Simulation summary

compound; symmetry; method; elastic modulus c11 [GPa]; elastic modulus c12 [GPa]; elastic modulus c13 [GPa]; elastic modulus c22 [GPa]; elastic modulus c23 [GPa]; elastic modulus c33 [GPa]
BaO8V4; C2/m; r2SCAN+U; 194; 69.2; 29.9; 163; 28.8; 124